Calculated properties

Formula  Symmetry  Theory  Remark  Result
perovskite LuGaO3  -  hybrid DFT (HSE06)  -  volume of the conventional unit cell (Z = 4) 214.0 Å³; volume per atom 10.70 Å³
orthorhombic HfIrSi  Pnma  hybrid DFT (HSE06)  -  cell volume 187.7 Å³; number of formula units Z 4
rhombohedral LuAP  R-3c  DFT (PBEsol)  -  cell volume V (hexagonal axes, 30 atoms) 296.3 Å³
tetragonal Sr2ZrTiO6  P4/mmm  DFT (PBE)  -  unit cell volume 133.9 Å³; number of atoms in the cell 10
tetragonal CsK2OCl  P4/mbm  DFT (PBEsol)  -  unit cell volume (10 atoms) 290.9 Å³; volume per atom 29.09 Å³
trigonal AgZnGa  P3m1  DFT (PBEsol)  -  cell volume (3 atoms) 47.73 Å³
filled skutterudite LaFe4As12  Im-3  DFT (PBE)  -  cell volume 587.1 Å³; number of formula units Z 2
rhombohedral RhCo  R-3m  DFT (PBE)  -  cell volume (hexagonal axes, 6 atoms) 76.90 Å³
orthorhombic PtPN3  Amm2  DFT-LDA  doubtful: it relaxed to a cell whose proportions differ from the given one's by over 8%  unit cell volume 141.3 Å³; number of atoms in the cell 10
rhombohedral Mg4Pd3Zn  R-3m  PET-OMat-S (machine-learned potential)  -  unit-cell volume (hexagonal axes) 396.9 Å³; number of formula units Z 3; volume per atom 16.54 Å³
orthorhombic Ba2Ag2In  Immm  PET-MAD-S 1.6 (machine-learned potential)  -  unit cell volume 315.8 Å³; number of atoms in the cell 10
α-PbO2-type calcium chloride  -  PET-OMAD-S (machine-learned potential)  -  conventional cell volume 323.9 Å³; number of formula units Z 4